Computed values

LiCuP2S6 (P42/m) / r2SCAN / ΔEf -0.49 eV per atom
Nb₃InC (Cmcm) / r2SCAN / mean Bader effective charge QB of Nb 0.96 e / mean Bader effective charge QB of In -0.92 e / mean Bader effective charge QB of C -1.95 e